First-principles data

Task: estimate the r2SCAN meta-GGA result for ordered Ga$_{0.4}$Al$_{0.6}$Sb [Cm].
Answer: mean atomic volume 29.2 Å^3/atom

Q: What does PET-OMat-S (machine-learned potential) give for Ag incorporated on the Pd sublattice (4-fold site) in Sr$_2$PtPd$_3$Si$_4$ [C222] (1 of 9 replaced)?
A: The energy of substitution is 1.37 eV.

Task: estimate the r2SCAN meta-GGA result for GdAu$_3$Al$_7$ [R$\bar{3}$c].
Answer: largest local spin moment inside an integration sphere 7.13 μB and total energy of the lowest non-AM ordering minus that of the lowest AM ordering -4.4 meV per magnetic atom

Q: What does DFT-LDA give for MgZrN$_2$ [I4$_1$/amd] ((001) plane strained biaxially by -3%)?
A: The calculated electronic band gap is 0.52 eV.

Task: estimate the r2SCAN meta-GGA result for alpha-BiB3O6 [C2].
Answer: Pugh ratio (K/G) 1.64, P-wave velocity V$_P$ 4.38 km/s, transverse sound velocity 2.54 km/s, mean sound speed 2.81 km/s, Debye temperature (Θ$_D$) 373 K and glass limit of κ$_{lat}$ 1.0 W m-1 K-1

Q: What does PET-OMAD-S (machine-learned potential) give for Hf$_2$W$_3$VC$_6$ [P3m1]?
A: The mean atomic volume is 10.6 Å^3/atom.

Q: What does HSE06 hybrid DFT give for TlIrTe2 [P-3m1]?
A: The ΔH$_f$ is -0.39 eV per atom.

Q: What does HSE06 hybrid DFT give for HgNi [Pm$\bar{3}$m] ((001) biaxial strain, ε$_∥$ = -2.25%, ε$_⊥$ = 0)?
A: The frequency of the lowest Γ-point optical mode (negative values denote imaginary frequencies) is 197.7 1/cm.

Task: estimate the r2SCAN meta-GGA result for Sn5C [R-3m].
Answer: ΔH$_f$ 0.06 eV per atom

Q: What does r2SCAN meta-GGA give for K$_6$MgCl$_8$ [I4/mmm]?
A: The calculated density is 1.98 g/cm3, the energy above the convex hull of competing phases is 32 meV atom⁻¹ and the cohesive energy E$_c$ is 3.34 eV per atom.

Q: What does learned potential, on a structure that it relaxed and DFT didn't give for the (111) surface of Mo4Co2C [Fd-3m] (slab: large)?
A: The E$_{ads}$(C) from an ML potential on its own relaxed geometry without DFT relaxation is 1.11 eV, the E$_{ads}$(O) from an ML potential on its own relaxed geometry without DFT relaxation is -1.52 eV and the ΔΔE_ads(C − O) with both relaxation and energies from a machine-learning interatomic potential and no DFT relaxation is 2.63 eV.

Q: What does r2SCAN meta-GGA give for LiInSi [F$\bar{4}$3m]?
A: The E$_{hull}$ is 37 meV atom⁻¹, the cohesive energy E$_c$ is 3.09 eV per atom and the calculated density is 4.11 g/cm3.